orthorhombic LaPt₂Sr (space group Amm2, no. 38)
functional: DFT-r2SCAN
real part of the dielectric function at 633 nm: 6.9
imaginary part of the relative permittivity at 633 nm: 15

trigonal Hg₂Tl₇ (space group P3̄m1, no. 164)
functional: DFT-r2SCAN
real part of the dielectric function at 633 nm: -21
imaginary part of the relative permittivity at 633 nm: 16

monoclinic GeInSc₂ (space group P2₁/m, no. 11)
functional: DFT-r2SCAN
real part of the dielectric function at 633 nm: 7.9
imaginary part of the relative permittivity at 633 nm: 16

KCuTiSeS2 (space group P21/m)
functional: DFT-r2SCAN
real part of the dielectric function at 633 nm: 6.0
imaginary part of the relative permittivity at 633 nm: 8.1